Formula & Space group & Functional & Result \\
\hline
TlCuTiSe3 & Cmcm, orthorhombic & DFT-HSE06 & net moment per formula unit 0.00 μB \\
LiBa2CuH6 & Fm-3m, cubic & DFT-HSE06 & net magnetic moment 0.00 μB per formula unit \\
Rh2Sn3S3 & R-3, rhombohedral & r2SCAN+rVV10 & net moment 0.00 μB/formula unit \\
double perovskite La2NiTiO6 & - & r2SCAN+U & total magnetic moment 0.00 μB per formula unit \\